Cu2SiO3 (Cmc21), electrons by r2SCAN+SOC => Seebeck coefficient S at T = 900 K and doping concentration 1e+18 cm⁻³ -611 μV/K, Seebeck coefficient S at T = 900 K and doping concentration 1e+19 cm⁻³ -414 μV/K, Seebeck coefficient S at T = 900 K and doping concentration 1e+20 cm⁻³ -223 μV/K, Seebeck coefficient S at T = 900 K and doping concentration 1e+21 cm⁻³ -76 μV/K
Ba1 Bi4 Ca1 O8 (R3m) by r2SCAN => m_e* (DOS) 0.72 m_0, CB effective density of states at 300 K 1.5e+19 per cm³, energy of the next conduction band above the lowest one 0.90 eV, effective mass of holes 2.1 m_0, hole density-of-states effective mass 5.4 m_0, valence-band effective DOS at 300 K 3.1e+20 per cm³
SnO₂-ZnO-MgO-Ga₂O₃ glass (molar ratio 33.5:32.4:25.9:8.1) by r2SCAN+rVV10 (remark: a learned potential made the glass; this method failed its lab check; its conductivities tend to be low) => 100 K thermal conductivity by the Allen-Feldman (AF) method 0.452 W/m-K, 150 K thermal conductivity by the Allen-Feldman (AF) method 0.609 W/m-K, 200 K thermal conductivity by the Allen-Feldman (AF) method 0.718 W/m-K, 250 K thermal conductivity by the Allen-Feldman (AF) method 0.793 W/m-K, 400 K thermal conductivity by the Allen-Feldman (AF) method 0.909 W/m-K, 500 K thermal conductivity by the Allen-Feldman (AF) method 0.943 W/m-K
tellurium dioxide (C2/c), chromium-for-tellurium substitution, in the growth limit that most favours this defect by r2SCAN+rVV10 with HSE06 band edges => formation energy in the +2 charge state with the Fermi level at the valence band maximum 1.94 eV, formation energy in the +1 charge state with the Fermi level at the valence band maximum 1.93 eV, formation energy in the 0 charge state with the Fermi level at the valence band maximum 2.58 eV, formation energy in the -1 charge state with the Fermi level at the valence band maximum 4.12 eV, formation energy in the -2 charge state with the Fermi level at the valence band maximum 8.02 eV
La2Rh3IrSb4 (P-4m2) by r2SCAN => C11 173 GPa, C12 82.1 GPa, C13 111 GPa, C33 181 GPa, C44 45.9 GPa, C66 29.6 GPa
Cu1 In2 La8 (C2/m) by r2SCAN => modulus of rigidity (G) 15.1 GPa, elastic modulus (E) 40.1 GPa, Poisson's ratio (μ) 0.33, mass density 6.66 g cm⁻³, modulus of hydrostatic compression 38.0 GPa, universal anisotropic index 0.73
Ag2 Ge1 S2 Se2 Sr1 (C2), electron transport by r2SCAN+SOC (remark: The undoped crystal's own electrons and holes change the coefficient by 10 μV/K or more up to 10¹⁸ per cm³ at 900 K, and the second set's often at heavier doping and lower temperature too. Those values hang on the gap, and on giving electrons and holes the same relaxation time. r2SCAN usually makes a gap too narrow. HSE06 gives these bands a gap of 1.09 eV) => Seebeck coefficient S at T = 600 K and doping concentration 1e+18 cm⁻³ -480 μV/K, Seebeck coefficient S at T = 600 K and doping concentration 1e+19 cm⁻³ -294 μV/K, Seebeck coefficient S at T = 600 K and doping concentration 1e+20 cm⁻³ -138 μV/K, Seebeck coefficient S at T = 600 K and doping concentration 1e+21 cm⁻³ -66 μV/K
Al2 Au1 Cu1 Te4 (I-4) by r2SCAN+rVV10 and r2SCAN (remark: signs depend on the cell's orientation) => piezo coefficient d14 -2.2 pC/N, piezo coefficient d15 1.2 pC/N, piezo coefficient d31 0.5 pC/N, piezo coefficient d36 0.8 pC/N